Calculated properties

r2SCAN meta-GGA run on tetragonal ordered Sr₀.₅Ca₁.₅Pb (I4̄2d) finished: volume of the unit cell = 917.5 Å³, number of atoms in the cell = 24
r2SCAN meta-GGA run on Ti2Sn3C5 (P3m1) finished: cell volume (Z = 1) = 147.0 Å³, volume per atom = 14.70 Å³
r2SCAN meta-GGA run on cubic ReO3 (Pm-3m) finished: conventional cell volume = 52.55 Å³, number of atoms in the cell = 4
DFT-LDA run on tetragonal Tl₂Se₅ (I4/m) finished: unit cell volume = 369.5 Å³, number of atoms in the cell = 14, volume per atom = 26.39 Å³
DFT (PBEsol) run on tetragonal BaCaTi₂O₆ (P4/mmm) finished: unit cell volume = 119.2 Å³, number of formula units Z = 1
PET-OMat-S (machine-learned potential) run on orthorhombic W₂Mo (Fmmm) finished: volume of the unit cell = 192.6 Å³, number of atoms in the cell = 12
DFT (PBEsol) run on B20 rhodium germanide (P2₁3) finished: unit cell volume = 115.0 Å³, number of formula units Z = 4
r2SCAN meta-GGA run on orthorhombic osmium diboride (Pmmn) finished: unit-cell volume = 54.90 Å³, number of formula units Z = 2
DFT (PBEsol) run on monoclinic CsRbNa₂SeS (Pm) (remark: doubtful: it relaxed to a cell whose proportions differ from the given one's by over 8%) finished: unit cell volume = 359.2 Å³, number of formula units Z = 2
DFT (PBEsol) run on monoclinic Ag₂HgSiS₃Te (Cm) finished: unit cell volume (16 atoms) = 375.4 Å³, volume per atom = 23.46 Å³
MACE-MPA-0 (machine-learned potential) run on hexagonal sodium peroxide (P6₃/mmc) finished: unit cell volume (4 atoms) = 71.76 Å³, volume per atom = 17.94 Å³
DFT (PBEsol) run on monoclinic Ca₃Cu₃Ga₆Sn₂Si (C2) finished: unit-cell volume = 575.3 Å³, number of formula units Z = 2
EAM (force field) run on orthorhombic WAu₅ (Cmmm) (remark: doubtful: it relaxed to a cell whose proportions differ from the given one's by over 8%) finished: cell volume V = 207.8 Å³, number of atoms in the cell = 12
LAK run on Nb2TiAu2 (I4/mmm) finished: volume of the conventional unit cell = 184.3 Å³, number of formula units Z = 2, volume per atom = 18.43 Å³
r2SCAN meta-GGA run on MnCo4Al2Ga (Pmmm) (remark: doubtful) finished: unit-cell volume = 92.67 Å³, number of atoms in the cell = 8
DFT (PBEsol) run on tetragonal Ba₂ScO₃Cl (P4/nmm) finished: volume of the conventional unit cell (14 atoms) = 254.8 Å³
SCAN run on trigonal VMoSiC₃ (P3m1) finished: conventional cell volume = 68.57 Å³, number of atoms in the cell = 6, volume per atom = 11.43 Å³
SevenNet-0 (machine-learned potential) run on cubic Hf₄BC₃ (Pm3̄m) finished: unit cell volume = 103.7 Å³, number of formula units Z = 1
DFT (PBE) run on orthorhombic LuAlSn (Imma) finished: unit cell volume = 272.0 Å³, number of formula units Z = 4
DFT-LDA run on BeGeAs2 (R3m) finished: unit cell volume (hexagonal axes) = 230.1 Å³, number of formula units Z = 3, volume per atom = 19.17 Å³
DFT (PBEsol) run on zinc-blende CuCl (F-43m) finished: volume of the conventional unit cell = 148.5 Å³, number of formula units Z = 4
CAM-B3LYP run on monoclinic BaLaFeSnO₆ (Pc) (remark: not the ground state) finished: unit cell volume = 264.6 Å³, number of atoms in the cell = 20
SevenNet-0 (machine-learned potential) run on 1T-lithium titanium disulfide finished: conventional cell volume (4 atoms) = 63.84 Å³
r2SCAN+D3(BJ) run on trigonal PtSeS (P3m1) finished: volume of the conventional unit cell (Z = 1) = 59.01 Å³
SevenNet-l3i5 (machine-learned potential) run on orthorhombic Ca₃NiN₃ (Cmcm) finished: volume of the conventional unit cell (Z = 4) = 430.8 Å³
r2SCAN+rVV10 run on Cs3Sb2I9 (P-3m1) finished: unit-cell volume = 632.0 Å³, number of atoms in the cell = 14
r2SCAN meta-GGA run on orthorhombic silver aluminium sulfide (Ama2) finished: cell volume V (32 atoms) = 681.3 Å³
LAK run on zero-dimensional perovskite Cs4PbBr6 (R-3c) finished: unit cell volume (hexagonal axes) = 2872 Å³, number of formula units Z = 6, volume per atom = 43.52 Å³
r2SCAN meta-GGA run on orthorhombic Mg₃O₂Se (Immm) finished: unit cell volume = 158.0 Å³, number of atoms in the cell = 12, volume per atom = 13.17 Å³
r2SCAN meta-GGA run on monoclinic Cu₆Zn₃Si (P2₁/m) finished: volume of the conventional unit cell = 243.6 Å³, number of formula units Z = 2
r2SCAN meta-GGA run on rhombohedral silver chromium diselenide (R3m) finished: conventional cell volume (hexagonal axes, Z = 3) = 254.3 Å³
r2SCAN meta-GGA run on tetragonal RbSrAs (P4/nmm) finished: unit cell volume (6 atoms) = 238.0 Å³